First-principles data

8H-zinc sulfide (space group P6$_{3}$mc, No. 186), Vac$_{\mathrm{Zn}}$ defect, site 2b at 1/3 2/3 0.12 by r²SCAN with HSE06 band edges (remark: further charges may be stable) => zero-phonon transition energy for electron capture by the q = -1 defect 2.06 eV, relaxation energy for electron capture in charge state -1 0.41 eV, mean phonon energy ħω for electron capture at q = -1 29 meV, lower bound on the Huang–Rhys factor S for electron capture in charge state -1 14.2, classical ΔE$_{b}$ for nonradiative electron capture at charge -1 1.68 eV, vertical emission energy for radiative electron capture by the -1 state 1.65 eV
crystalline HfWN$_{2}$ in contact with ZrO$_{2}$, with 7 interfacial O atoms per nm² by r²SCAN with HSE06 band edges (remark: a learned potential made the glass; doubtful) => Φ$_{Bp}$ 3.458 eV